Simulation summary

hybrid DFT (HSE06) predicts that gadolinium at the gallium position in orthorhombic Ga₂AlN₃ (gallium aluminum nitride) (space group Imm2, no. 44) (remark: 4f levels left out) has a (+/0) donor level above the valence band of 0.05 eV and a (+/0) donor level below the conduction band of 3.71 eV.